monoclinic F5 K1 W1 (space group C2/c, monoclinic) by r2SCAN+U -> net magnetization 0.0 μB per atom
monoclinic O7 Pd2 V2 (space group C2/c, monoclinic) by HSE06 -> computed Eg 2.6 eV